With DFT (r2SCAN), we obtain for NbAlBa₂O₆ in R3̄m, No. 166 an energy above hull of 37 meV/atom, a cohesive energy of 6.31 eV/atom and a density of 6.06 g/cm³.
Calculations on a (011̄5)-oriented surface of NbTaLi₂O₆ in R3, No. 146 with DFT (r2SCAN) yield a surface energy of 1.2 J/m².
Calculations on CaSnO3 in R-3c with hybrid DFT (HSE06) yield a calculated least direct gap of 4.19 eV, a calculated band gap with spin-orbit coupling of 4.09 eV and a calculated least direct gap with spin-orbit coupling of 4.19 eV. When CaSnO3 (orthorhombic perovskite) is measured, the band gap is 4.4 eV.
With DFT (r2SCAN), we obtain for Ag2InGaS4 in I-4 a static permittivity of 9.
With r2SCAN+rVV10, we obtain for TiSnO3 in P21/m (at 300 K) a cubic forces at classical thermal displacements percent of harmonic of 15, a four phonon percent of heat carrying phonons scattering of 15 and a tunnelling percent of conductivity of 12.
Calculations on Mg2YFe2 in I4/mmm with hybrid DFT (HSE06) (remark: doubtful: the run may have ended in a false, metastable or unconverged electronic or spin state) yield a lowest optical phonon at the zone centre (negative if imaginary) of -349.4 cm⁻¹.
Calculations on CaSbSe2F in P4/nmm with r2SCAN+rVV10 yield a colour CIELAB (L*) of 73, a colour CIELAB (a*) of 8, a colour CIELAB (b*) of 0.00 and a colour CIELAB (C*) of 8.
With r2SCAN + spin-orbit coupling, we obtain for TaAg₃F₈ in C222, No. 21 a valence spin splitting of 15 meV and a conduction spin splitting of 0.00 meV.